DFT results

Na2PbRhF8 in P2/m by HSE06 → calculated electronic band gap 1.57 eV
GaAsSiS in P3m1 by LDA → calculated electronic band gap 0.61 eV